Simulation summary

Q: What does r²SCAN+SOC give for cubic discandium carbide (space group Fd-3m)?
A: The unit cell volume is 848.4 Å³, the number of formula units Z is 16 and the volume per atom is 17.67 Å³.

Task: estimate the DFT-PBEsol result for orthorhombic Zr2SrBaO6 (space group Imm2).
Answer: unit-cell volume 283.5 Å³, number of formula units Z 2 and volume per atom 14.18 Å³

Q: What does DFT-r2SCAN give for monoclinic potassium dithioferrate (space group C2/c)?
A: The unit-cell volume is 400.3 Å³, the number of formula units Z is 4 and the volume per atom is 25.02 Å³.

Q: What does DFT-r2SCAN give for trigonal Mo5Nb (space group P-3m1)?
A: The unit cell volume (Z = 1) is 95.80 Å³.

Q: What does PBE+D3(BJ) give for hexagonal AgLi3 (space group P6_3/mmc)?
A: The cell volume V (8 atoms) is 124.4 Å³.

Task: estimate the PET-OMat-S (machine-learned potential) result for orthorhombic PtSi (space group Pnma).
Answer: unit cell volume 122.5 Å³, number of formula units Z 4 and volume per atom 15.31 Å³

Q: What does revPBE+D3 give for Ba5Ta4O15 (space group P-3m1)?
A: The volume of the unit cell is 346.3 Å³ and the number of formula units Z is 1.

Q: What does DFT-PBE give for trigonal V2Mn3Li2F12 (space group P312)?
A: The cell volume (19 atoms) is 233.3 Å³.